{"compound": "Co2AgNi2Al5", "space_group": "Amm2, No. 38", "method": "DFT (PBEsol)", "unit cell volume (Z = 2) [Å³]": 247.2, "volume per atom [Å³]": 12.36}
{"compound": "VRh", "space_group": "Pm-3m, No. 221", "method": "PET-OMat-S (machine-learned potential)", "unit cell volume [Å³]": 28.11, "number of atoms in the cell": 2}